Task: estimate the r²SCAN result for palladium ditelluride in Pa$\bar{3}$.
Answer: cell volume 296.5 Å³ and number of formula units Z 4

Q: What does PET-OMat-S (machine-learned potential) give for ordered Ta$_{0.5}$Nb$_{0.5}$MoCo$_{6}$ in P$\bar{6}$m2?
A: The cell volume is 187.9 Å³ and the number of atoms in the cell is 16.

Task: estimate the r²SCAN result for CsS$_{4}$Te$_{2}$ in P1.
Answer: cell volume (Z = 2) 484.3 Å³

Q: What does r2SCAN+D3(BJ) give for WReSe₂Te₂ in P3m1?
A: The cell volume is 138.0 Å³ and the number of atoms in the cell is 6.

Q: What does PET-MAD-S 1.6 (machine-learned potential) give for CrLiRu$_{2}$ in Fm$\bar{3}$m?
A: The cell volume is 194.8 Å³, the number of atoms in the cell is 16 and the volume per atom is 12.18 Å³.

Task: estimate the HSE result for Ta3B4 in Immm.
Answer: cell volume 143.7 Å³, number of formula units Z 2 and volume per atom 10.26 Å³

Task: estimate the r²SCAN result for SSeTb$_{2}$ in R3m.
Answer: cell volume (hexagonal axes) 274.0 Å³ and number of formula units Z 3

Q: What does mBEEF give for Hf$_{2}$PdSi$_{2}$ in Immm?
A: The cell volume (10 atoms) is 161.0 Å³.

Task: estimate the HSE03 result for Au$_{6}$Ca$_{2}$LiMg$_{3}$ in Cmmm.
Answer: cell volume (Z = 2) 476.9 Å³

Task: estimate the PET-OMat-S (machine-learned potential) result for Ni$_{2}$Pt in P$\bar{3}$m1.
Answer: cell volume (Z = 1) 38.13 Å³ and volume per atom 12.71 Å³

Task: estimate the GGA-PBEsol result for Ba2LuO3F in P4/nmm.
Answer: cell volume 247.7 Å³ and number of atoms in the cell 14

Q: What does SevenNet-l3i5 (machine-learned potential) give for Br$_{6}$ITl in R$\bar{3}$m?
A: The cell volume (hexagonal axes) is 942.4 Å³ and the number of formula units Z is 3.